Simulation summary

We ran r2SCAN on Cu3ZrO5 in P21/c and found that its volume of the unit cell is 797.0 Å³ and its number of formula units Z is 8.
When LaYNpO6 in P-31c is calculated with r2SCAN, the volume of the unit cell (18 atoms) is 284.9 Å³.
We ran r2SCAN+SOC on AgIn3Sb2Te2 in P-4m2 and found that its volume of the unit cell is 277.8 Å³, its number of atoms in the cell is 8 and its volume per atom is 34.73 Å³.
We ran r2SCAN on Ca3MoO6 in R-3 and found that its volume of the unit cell (hexagonal axes, 60 atoms) is 827.4 Å³.
We ran r2SCAN on Hf3TiPd2 in P4mm and found that its volume of the unit cell is 110.7 Å³ and its number of formula units Z is 1.
When Hg2SSe in P-4m2 is calculated with PBE, the volume of the unit cell is 115.6 Å³ and the number of formula units Z is 1.
When TaMn4Rh in F-43m is calculated with r2SCAN, the volume of the unit cell is 292.0 Å³ and the number of formula units Z is 4.
We ran r2SCAN on Pb2SnS3 in Imm2 and found that its volume of the unit cell is 315.3 Å³ and its number of formula units Z is 2.